DFT results

According to r²SCAN+D3(BJ)-ATM, La4PtO8 in Cmmm (remark: doubtful) has a reciprocal of the direction-averaged inverse hole effective mass of 8.947 m_0.
At the rev-vdW-DF2 level, Cu2TiCl6 in R3 (remark: doubtful) shows a reciprocal of the direction-averaged inverse hole effective mass of 1.363 m_0.
According to HSE06+D3(BJ), Sr2KTl3O4 in Cm (remark: doubtful) has a reciprocal of the direction-averaged inverse hole effective mass of 0.865 m_0.
At the rVV10 level, C₆H₃I₃ in C2/c shows a reciprocal of the direction-averaged inverse hole effective mass of 1.148 m_0.
According to N12, Pb₃Hg₃SeTe₅ in Cm has a reciprocal of the direction-averaged inverse hole effective mass of 0.484 m_0.
According to TASK, LiCdPO₄ in I4̄ (remark: doubtful) has a reciprocal of the direction-averaged inverse hole effective mass of 3.925 m_0.
According to DFT (PBEsol), Sn3GeS8 in C2 has a reciprocal of the direction-averaged inverse hole effective mass of 0.611 m_0, a Voigt–Reuss–Hill shear modulus of 8.24 GPa, a Hill-averaged Young's modulus of 20.74 GPa, a maximum zone-centre vibrational frequency of the computational cell of 390.8 cm^-1, an enthalpy of mixing ΔH_mix from the I4̄2d end members GeS₂ and SnS₂ of -0.815 meV atom⁻¹ and a Hill-averaged Poisson ratio of 0.259.
At the DFT-LDA level, C₃H₅I₅NNb in Pna2₁ shows a reciprocal of the direction-averaged inverse hole effective mass of 3.151 m_0.
According to r2SCAN meta-GGA, CsRbCaMgSb₂ in Pmm2 ((1,1) superlattice) (remark: doubtful) has a reciprocal of the direction-averaged inverse hole effective mass of 0.857 m_0.
At the r²SCAN+D3(BJ) level, Se in C2/c (under 8 GPa) shows a reciprocal of the direction-averaged inverse hole effective mass of 0.225 m_0. Experiment gives Se (trigonal, P3121) at ambient pressure a hole mass of 1.4 m_e (density-of-states).
According to DFT (PBEsol), CaGe4O9 in C2 (remark: doubtful) has a reciprocal of the direction-averaged inverse hole effective mass of 3.900 m_0.
At the MS-B86bl level, Sc2GaCu3O6 in C2/m (remark: doubtful) shows a reciprocal of the direction-averaged inverse hole effective mass of 2.826 m_0.